ScAlO3 [P63/mmc] by r²SCAN -> net moment 0.00 μB/formula unit
YV2Fe5Co5 [Imm2] by r²SCAN -> net moment 17.04 μB/formula unit
indium(II) sulfide [No. 58] by GGA-PBE -> net moment 0.00 μB/formula unit
fluorite zirconium oxide by r2SCAN+rVV10 -> net moment 0.00 μB/formula unit